Formula, Symmetry, Theory, Theoretical band gap with spin-orbit coupling [eV]
HfCrGe, #189, r²SCAN, 0.00